Computed values

Task: estimate the r2SCAN result for Hf2Pd9Al (P4/mmm).
Answer: DOS at the Fermi level (SOC included) 0.22 per eV per atom

Q: What does r2SCAN give for Fe2NiPt9 (P4/mmm, tetragonal)?
A: The DOS at the Fermi level (SOC included) is 0.76 per eV per atom and the atomization energy per atom with SOC is 5.22 eV atom⁻¹.

Task: estimate the r2SCAN result for ZrAuSn2 (P4/nmm, tetragonal).
Answer: DOS at the Fermi level (SOC included) 0.47 per eV per atom

Task: estimate the r2SCAN result for Y4FeSb (C2/c, monoclinic).
Answer: DOS at the Fermi level (SOC included) 0.51 per eV per atom

Task: estimate the r2SCAN result for ZrPt6Cu (P4/mmm, tetragonal).
Answer: DOS at the Fermi level (SOC included) 0.86 per eV per atom and atomization energy per atom with SOC 5.66 eV atom⁻¹

Task: estimate the r2SCAN+rVV10 result for MgSn2Bi (P21/m, monoclinic).
Answer: DOS at the Fermi level (SOC included) 0.34 per eV per atom

Task: estimate the r2SCAN result for IrPt4 (I4/m, tetragonal).
Answer: DOS at the Fermi level (SOC included) 1.48 per eV per atom and atomization energy per atom with SOC 5.34 eV atom⁻¹

Task: estimate the r2SCAN result for YHf2Ir3 (P4/mmm, tetragonal).
Answer: DOS at the Fermi level (SOC included) 0.67 per eV per atom and atomization energy per atom with SOC 6.85 eV atom⁻¹

Q: What does r2SCAN give for TiIr3Zn2 (Cmmm, orthorhombic)?
A: The DOS at the Fermi level (SOC included) is 0.19 per eV per atom and the atomization energy per atom with SOC is 5.06 eV atom⁻¹.

Task: estimate the r2SCAN result for ScHf2AgN (P4/mmm, tetragonal).
Answer: DOS at the Fermi level (SOC included) 0.35 per eV per atom

Task: estimate the r2SCAN result for HfCu8In3 (R3m, rhombohedral).
Answer: DOS at the Fermi level (SOC included) 0.24 per eV per atom

Task: estimate the r2SCAN result for WCrIr6 (P-6m2, hexagonal).
Answer: DOS at the Fermi level (SOC included) 0.62 per eV per atom and atomization energy per atom with SOC 6.46 eV atom⁻¹

Q: What does r2SCAN give for Hf3Ru4Zn (P4/mmm, tetragonal)?
A: The DOS at the Fermi level (SOC included) is 0.40 per eV per atom and the atomization energy per atom with SOC is 6.16 eV atom⁻¹.

Task: estimate the r2SCAN result for ScMgAu2 (P4/mmm, tetragonal).
Answer: DOS at the Fermi level (SOC included) 0.46 per eV per atom

Q: What does r2SCAN give for Sc3IrGa5 (Amm2, orthorhombic)?
A: The DOS at the Fermi level (SOC included) is 0.32 per eV per atom.

Q: What does r2SCAN give for SrPt2Si (P6222, hexagonal)?
A: The DOS at the Fermi level (SOC included) is 0.35 per eV per atom.

Task: estimate the r2SCAN result for BaMg3Sn2 (C2/m, monoclinic).
Answer: DOS at the Fermi level (SOC included) 0.24 per eV per atom

Task: estimate the r2SCAN result for Cs2HoNp3O12 (R-3m, rhombohedral).
Answer: DOS at the Fermi level (SOC included) 0.69 per eV per atom

Q: What does r2SCAN give for Ba2Pt3Zn (Pmm2)?
A: The DOS at the Fermi level (SOC included) is 0.42 per eV per atom.

Task: estimate the r2SCAN result for Ca2Au3Zn6 (P-62m, hexagonal).
Answer: DOS at the Fermi level (SOC included) 0.37 per eV per atom

Q: What does r2SCAN give for Pt6Zn5In (Immm)?
A: The DOS at the Fermi level (SOC included) is 0.19 per eV per atom.

Task: estimate the r2SCAN result for W8Cr (I4/mmm, tetragonal).
Answer: DOS at the Fermi level (SOC included) 0.36 per eV per atom and atomization energy per atom with SOC 7.07 eV atom⁻¹

Task: estimate the r2SCAN result for Ti5Os2 (R-3m, rhombohedral).
Answer: DOS at the Fermi level (SOC included) 0.69 per eV per atom and atomization energy per atom with SOC 6.05 eV atom⁻¹

Task: estimate the r2SCAN result for Fr4Pa3O10 (I4/mmm, tetragonal).
Answer: DOS at the Fermi level (SOC included) 0.23 per eV per atom